Simulation summary

With r2SCAN, we obtain for Ti₄H₃ (P4₂/mmc) a cell volume (14 atoms) of 155.1 Å³. With r2SCAN, we obtain for Ti₃AlC (Pm3̄m) a cell volume V (5 atoms) of 72.35 Å³ and a volume per atom of 14.47 Å³. With SOGGA11, we obtain for TiNi (Pnma) (remark: doubtful: it relaxed to a cell whose proportions differ from the given one's by over 8%) a cell volume V (8 atoms) of 117.5 Å³. Calculations on Sc2Ir3PdSi4 (P-4m2) with PBEsol+U yield a unit cell volume (10 atoms) of 157.3 Å³. With r2SCAN+rVV10, we obtain for K₂Li₂Be₃F₁₀ (Fdd2) a cell volume V (136 atoms) of 1750 Å³ and a volume per atom of 12.87 Å³. Calculations on Li₁₀BaMg₂ (Fmmm) with r2SCAN yield a conventional cell volume of 1318 Å³, a number of atoms in the cell of 52 and a volume per atom of 25.35 Å³. Calculations on AgIn₂H₇ (R3̄m) with SevenNet-0 (machine-learned potential) yield a unit-cell volume (hexagonal axes, Z = 3) of 308.9 Å³. With LDA, we obtain for TiPd₅Zn (P4/mmm) a unit cell volume (7 atoms) of 103.3 Å³ and a volume per atom of 14.76 Å³. Calculations on Sc2PCl2 (P-3m1) with r2SCAN+rVV10 yield a unit cell volume of 105.9 Å³ and a number of atoms in the cell of 5. Calculations on Li₂RhF₆ (P4₂/mnm) with r2SCAN yield a volume of the unit cell of 192.1 Å³ and a number of formula units Z of 2. Calculations on CaMg₃Zn₂Bi₄ (C2/m) with r2SCAN+rVV10 yield a unit-cell volume (20 atoms) of 543.2 Å³ and a volume per atom of 27.16 Å³. Calculations on zincblende ZnS (F4̄3m) with PBEsol yield a unit cell volume (Z = 4) of 153.8 Å³ and a volume per atom of 19.23 Å³. Calculations on NaBa3CaSiS4 (I-4) with r2SCAN yield a unit cell volume (Z = 8) of 2342 Å³. Calculations on C₂N₂S (Cmce) with r2SCAN+D3(BJ) yield a conventional cell volume of 776.5 Å³ and a number of atoms in the cell of 40. With MS2, we obtain for sanmartinite (ZnWO₄) a volume of the conventional unit cell (12 atoms) of 130.7 Å³. With SevenNet-0 (machine-learned potential), we obtain for Ni₂GaAl₂ (P3m1) a unit cell volume (Z = 1) of 69.29 Å³ and a volume per atom of 13.86 Å³. With PBE+D3(BJ), we obtain for K₈Te₃Se (Pm3̄m) a unit cell volume of 505.9 Å³ and a number of formula units Z of 1. With r2SCAN, we obtain for Ti4Zn2N (Fd-3m) a volume of the conventional unit cell (112 atoms) of 1542 Å³. With PBEsol, we obtain for NbTi₃P₂ (I4mm) a volume of the unit cell of 173.8 Å³ and a number of formula units Z of 2. Calculations on BeAg₂TiSe₄ (I4̄) with AM05 yield a cell volume V (Z = 2) of 363.9 Å³ and a volume per atom of 22.74 Å³. With PET-OMat-S (machine-learned potential), we obtain for Li2Zn (P6/mmm) a cell volume of 45.74 Å³ and a number of atoms in the cell of 3. Calculations on tetragonal TlS (I4/mcm) with AM05 yield a unit cell volume of 418.9 Å³, a number of formula units Z of 8 and a volume per atom of 26.18 Å³. With PBE, we obtain for SiC (P4₂/mnm) a unit-cell volume of 87.60 Å³, a number of formula units Z of 4 and a volume per atom of 10.95 Å³. With WC, we obtain for Nb a volume of the conventional unit cell of 35.18 Å³ and a number of atoms in the cell of 2.